We ran r2SCAN+U on BaMnTeO6 (No. 149) (T/K = 300) and found that its frequency at which the normalised accumulated lattice thermal conductivity for 100 nm crystallites reaches 50% is 90 cm^-1 and its frequency at which the normalised accumulated lattice thermal conductivity for 100 nm crystallites reaches 90% is 305 cm^-1.
When V2CoIrNi2Si6 (No. 7) ((2,2) superlattice) is calculated with r2SCAN+rVV10 (remark: doubtful), the electron effective mass m* is 3.59 m₀.
We ran r2SCAN on intermetallic SrPdGa3 (No. 63) and found that its rms displacement u_rms of Sr along [100] at T = 298 K is 0.094 Å, its RMS atomic displacement (Sr, b axis, 298 K) is 0.090 Å, its Sr c-axis RMS displacement at 298 K is 0.087 Å, its rms displacement u_rms of Pd along [100] at T = 298 K is 0.088 Å, its RMS atomic displacement (Pd, b axis, 298 K) is 0.090 Å and its Pd c-axis RMS displacement at 298 K is 0.099 Å.
We ran r2SCAN+rVV10 with HSE06 band edges on V(S) in TlNdS2 (thallium neodymium sulfide) (No. 166) and found that its 0–0 transition energy for electron capture starting from charge state +2 is 1.21 eV, its E_rel (e⁻ capture at q = +2) is 0.42 eV, its mean phonon energy ħω for electron capture at q = +2 is 15 meV, its lower bound to the Huang-Rhys S factor for electron capture at a centre in charge state +2 is 27.1, its classical activation energy for non-radiative electron capture by a centre of charge +2 is 0.38 eV and its PL peak position for radiative electron capture by the +2 charge state is 0.79 eV.
When B2 potassium fluoride is calculated with r2SCAN, the electronic part of the relative permittivity (εel) is 2.11, the ε_ion is 6.10, the optical refractive index is 1.45, the birefringence δ is 0.000, the normal-incidence reflectance below the band gap is 0.034 and the optical polarizability is 2.07 Å³ per formula unit. As measured, KF (Fm-3m) has a refractive index of 1.36 (mean index). As measured, KF (phase not stated) has an electronic permittivity of 1.86 (square of refractive index, labelled sodium D line).
When intermetallic VFe2Pt9 (No. 123) is calculated with r2SCAN (remark: metallic, and in good metals electrons carry most of the heat), the B/G is 2.47, the longitudinal elastic wave velocity (vl) is 4.64 km s⁻¹, the S-wave velocity VS is 2.38 km s⁻¹, the Debye-averaged speed of sound is 2.66 km s⁻¹, the Debye characteristic temperature is 324 K and the lower limit of lattice thermal conductivity is 0.87 W m⁻¹ K⁻¹.
When LaNb3O9 (lanthanum niobium oxide) (No. 11) is calculated with r2SCAN (remark: has imaginary modes), the largest imaginary phonon frequency is -222 cm^-1 and the maximum phonon wavenumber is 941 cm^-1.
When YRh3Si7 (yttrium rhodium silicide) (No. 167) is calculated with r2SCAN, the absorptive part of the interband relative permittivity at 3 eV is 23 and the absorptive part of the interband relative permittivity at 5 eV is 16.